Computed values

[DFT-r2SCAN] monoclinic HfO2 [P21/c], complex formed by a Si atom occupying a Hf lattice site and a Sr atom occupying a Hf lattice site (remark: the host may rearrange around Si_Hf–Sr_Hf(0)): metastable transition level above valence band (0/-1) = 0.77 eV